enargite-type Cu<sub>3</sub>PS<sub>4</sub>
functional: r2SCAN+rVV10
cell volume (16 atoms): 270.9 Å³

orthorhombic SnZnCuAgTe<sub>4</sub> (space group Ama2)
functional: r²SCAN
unit cell volume (Z = 4): 971.4 Å³
volume per atom: 30.36 Å³

monoclinic Cu<sub>7</sub>Pt<sub>2</sub>Co<sub>3</sub> (space group P2/m)
functional: PBEsol
volume of the unit cell: 141.8 Å³
number of formula units Z: 1
volume per atom: 11.82 Å³

tetragonal CuSn<sub>2</sub>CdO<sub>4</sub> (space group P4mm)
functional: optB88-vdW
unit-cell volume (Z = 1): 134.1 Å³

monoclinic B<sub>4</sub>As<sub>3</sub>Sb (space group Cm)
functional: PET-MAD-S 1.6 (machine-learned potential)
volume of the conventional unit cell (16 atoms): 236.1 Å³

MgPt5 (space group Cmmm)
functional: r²SCAN
volume of the unit cell: 182.4 Å³
number of formula units Z: 2

2H-VS<sub>2</sub>
functional: r2SCAN+rVV10
cell volume: 116.9 Å³
number of atoms in the cell: 6
volume per atom: 19.49 Å³

hexagonal Cu<sub>7</sub>Ti (space group P-6m2)
functional: EAM (force field)
unit cell volume (8 atoms): 101.7 Å³
volume per atom: 12.71 Å³

Bi2Se2S (space group P-3c1)
functional: rev-vdW-DF2
cell volume V (Z = 14): 2053 Å³

ilmenite-type NbLiO<sub>3</sub> (space group R-3)
functional: PBEsol
unit cell volume (hexagonal axes): 331.4 Å³
number of formula units Z: 6
volume per atom: 11.05 Å³

orthorhombic CdInTlGeTe<sub>4</sub> (space group I222)
functional: PET-MAD-S 1.6 (machine-learned potential)
cell volume V: 517.8 Å³
number of atoms in the cell: 16

cubic Zn<sub>3</sub>CaF<sub>8</sub> (space group Pm-3m)
functional: PBEsol
cell volume (12 atoms): 132.7 Å³
volume per atom: 11.06 Å³

tetragonal Pd<sub>2</sub>Rb<sub>3</sub>H<sub>3</sub> (space group I4/mmm)
functional: r²SCAN
unit cell volume (16 atoms): 366.9 Å³

B-type Gd<sub>2</sub>O<sub>3</sub>
functional: rigid-ion Morse (force field)
conventional cell volume: 443.6 Å³
number of atoms in the cell: 30

tetragonal Cd<sub>2</sub>Cu<sub>2</sub>MnTi<sub>2</sub> (space group I4/mmm)
functional: r²SCAN
cell volume V: 212.8 Å³
number of atoms in the cell: 14

monoclinic In<sub>3</sub>Sr<sub>2</sub>N<sub>2</sub> (space group C2/m)
functional: r²SCAN
unit cell volume: 598.4 Å³
number of formula units Z: 4

NbCoP (space group Pnma)
functional: r2SCAN+rVV10
unit cell volume (Z = 4): 150.2 Å³

rhombohedral Ga<sub>5</sub>As<sub>4</sub>Sb (space group R3m)
functional: r²SCAN
conventional cell volume (hexagonal axes, 30 atoms): 718.5 Å³

monoclinic BiCuP<sub>2</sub>O<sub>8</sub> (space group P2<sub>1</sub>/m)
functional: r2SCAN+U
unit cell volume (24 atoms): 308.6 Å³

Ni3RhSi8 (space group Pm-3m)
functional: r²SCAN
unit-cell volume (Z = 1): 161.2 Å³
volume per atom: 13.43 Å³

rhombohedral InNaO<sub>2</sub> (space group R-3m)
functional: LDA
unit-cell volume (hexagonal axes): 144.4 Å³
number of formula units Z: 3

trigonal VSiC<sub>2</sub> (space group P3m1)
functional: LAK
unit cell volume: 132.7 Å³
number of atoms in the cell: 12

monoclinic C<sub>12</sub>H<sub>14</sub>N<sub>2</sub> (space group P2<sub>1</sub>)
functional: r2SCAN+rVV10
unit cell volume (Z = 2): 491.1 Å³

cubic Laves phase Os<sub>2</sub>Np
functional: LDA
volume of the conventional unit cell (24 atoms): 403.9 Å³

tetragonal Bi<sub>2</sub>Sr<sub>4</sub>O (space group I4mm)
functional: r2SCAN0
cell volume: 440.4 Å³
number of formula units Z: 2

RhBi2 (space group P21/c)
functional: r2SCAN+rVV10
conventional cell volume (12 atoms): 292.9 Å³

orthorhombic W<sub>3</sub>ZrSi<sub>4</sub> (space group Pmm2)
functional: PBEsol
conventional cell volume (8 atoms): 122.6 Å³
volume per atom: 15.33 Å³

RbBe2BO3F2 (space group R32)
functional: LDA+SOC
unit cell volume (hexagonal axes, 27 atoms): 315.8 Å³

Ni3CdGe4Se8 (space group Pm)
functional: PBE
conventional cell volume: 376.6 Å³
number of formula units Z: 1

orthorhombic Sc<sub>3</sub>GeSe<sub>2</sub> (space group Immm)
functional: LDA
unit-cell volume: 232.0 Å³
number of formula units Z: 2

monoclinic TiMn<sub>3</sub>MgO<sub>8</sub> (space group Cm)
functional: r2SCAN+U
cell volume V: 293.8 Å³
number of formula units Z: 2

trigonal Al<sub>6</sub>Pt<sub>3</sub>Li<sub>2</sub> (space group P-3m1)
functional: PBEsol
volume of the conventional unit cell: 161.8 Å³
number of atoms in the cell: 11